DFT results

Zr5Al2C3 (#166)
functional: PET-MAD, by thermodynamic integration
melting point by a universal potential: 2797 K
heat of fusion by a universal potential: 474 kJ/mol
change of volume on melting by a universal potential: 2.4 %

YPtSi2 (#71)
functional: PET-MAD, by thermodynamic integration
melting point by a universal potential: 1763 K
heat of fusion by a universal potential: 134.0 kJ/mol
change of volume on melting by a universal potential: 8.6 %

Zr5BeSn3 (#193)
functional: PET-OMAD, by thermodynamic integration
melting point by a universal potential: 2135 K
heat of fusion by a universal potential: 350.1 kJ/mol
change of volume on melting by a universal potential: 6.7 %

NaSrMgAg (P4/nmm)
functional: PET-MAD, by thermodynamic integration
melting point by a universal potential: 649 K
heat of fusion by a universal potential: 40.8 kJ/mol
change of volume on melting by a universal potential: -0.6 %

LuNi2Si2 (#139)
functional: PET-OMat, by thermodynamic integration
melting point by a universal potential: 1752 K
heat of fusion by a universal potential: 165.5 kJ/mol
change of volume on melting by a universal potential: 7.4 %

Zr2Cu8Be9 (#166)
functional: PET-MAD, by thermodynamic integration
melting point by a universal potential: 1209 K
heat of fusion by a universal potential: 310 kJ/mol
change of volume on melting by a universal potential: 3.6 %

Sc5Sn3 (#193)
functional: PET-MAD, by thermodynamic integration
melting point by a universal potential: 2210 K
heat of fusion by a universal potential: 266.4 kJ/mol
change of volume on melting by a universal potential: 6.1 %
measured: melting point = 1800 °C, or 2073 K (DTA)

hexagonal Laves phase CaMg2
functional: PET-MAD, by thermodynamic integration
melting point by a universal potential: 1076 K
heat of fusion by a universal potential: 48.0 kJ/mol
change of volume on melting by a universal potential: 5.3 %
measured: melting point = 714 °C, or 987 K (C14)

AlB2-type hafnium diboride (HfB2)
functional: PET-MAD, by thermodynamic integration
melting point by a universal potential: 3624 K
heat of fusion by a universal potential: 231.0 kJ/mol
change of volume on melting by a universal potential: 18.4 %
measured: melting point = 3250 °C (congruent)

Ti2OsC (#107)
functional: PET-MAD, by thermodynamic integration
melting point by a universal potential: 2062 K
heat of fusion by a universal potential: 134.8 kJ/mol
change of volume on melting by a universal potential: 4.5 %

Zr2Ti5N8 (C2/m)
functional: PET-MAD, by thermodynamic integration
melting point by a universal potential: 2605 K
heat of fusion by a universal potential: 494 kJ/mol
change of volume on melting by a universal potential: 10.0 %